Simulation summary

## (010)-oriented ZrHf3C2N2 surface [No. 12], 4.9 Å film
LDA results
work function: 3.33 eV

## (101)-oriented L10 ZnPd surface
r2SCAN results
work function: 4.73 eV

## NbNiAl [Imma], (211) surface
r2SCAN results
work function: 4.31 eV

## (001)-oriented Mn2ScBC surface [No. 63], ScB termination above Mn
r2SCAN results
work function: 3.18 eV

## AuAl [Pnma], (100) surface, 15.5 Å film
r2SCAN results
work function: 4.36 eV

## Ca4Ir8As7 [P21/m], (10-1) surface, ending in half a plane of As over Ir, Ir, Ca, Ir, As, 2 As and CaIr
r2SCAN results
work function: 4.36 eV

## (021)-oriented TcMo3V4 surface [No. 47]
r2SCAN results
work function: 4.20 eV

## (001)-oriented RuAsTe surface [No. 14], 5.9 Å film
LDA results
work function: 5.02 eV

## (010)-oriented NiCoB surface [No. 43], 9.2 Å film
LDA results
work function: 5.61 eV

## La3AgN [Cmcm], (130) surface
r2SCAN results
work function: 2.56 eV

## cubic LaTiO3 [Pm-3m], (310) surface, ending in LaTiO over 2 O
r2SCAN results
work function: 2.30 eV

## (110)-oriented L10 manganese aluminum surface
r2SCAN results
work function: 4.56 eV

## (110)-oriented InZnNiPd surface [No. 216], 4.3 Å film
PBEsol results
work function: 4.49 eV

## (10-12)-oriented Zr4CN3 surface [No. 164]
r2SCAN results
work function: 3.23 eV

## (001)-oriented Al4Cr3 surface [No. 139], Al termination above Cr and Al
r2SCAN results
work function: 3.16 eV

## BaAuSb [P63/mmc], (10-12) surface
r2SCAN results
work function: 3.34 eV

## (11-20)-oriented AlFeMnMoV surface [No. 160], 4.1 Å film
LDA results
work function: 4.91 eV

## Ni3Sn(PO4)4 [Pm], (010) surface, ending in O over O and NiSnP2O4
r2SCAN results
work function: 7.11 eV

## (101)-oriented D022 Pt3V surface [No. 139], a half layer of Pt termination above Pt and Pt
r2SCAN results
work function: 5.25 eV

## (100)-oriented RhY2Si2 surface [No. 127], 6.5 Å film
N12 results
work function: 3.15 eV

## (10-11)-oriented AlW2TiC2 surface [No. 194], Al (out of AlC) termination above W, W, C (out of AlC), Ti, C, AlC and W
r2SCAN results
work function: 4.04 eV

## (001)-oriented Mo6LaSe4S4 surface [No. 1], a half layer of La termination above Se and MoS
r2SCAN results
work function: 4.50 eV

## (001)-oriented In4PtIrBa2 surface [No. 38], Ba termination above 2 In and Pt
r2SCAN results
work function: 2.10 eV

## (001)-oriented InAu2 surface [No. 139], Au termination above In
r2SCAN results
work function: 4.45 eV